Formula, Space group, Method, Result
MnPd14Ga, P4/mmm, r²SCAN, unit cell volume 237.3 Å³; number of atoms in the cell 16
Ni2CsF6, #227, r²SCAN+U, cell volume 1048 Å³; number of formula units Z 8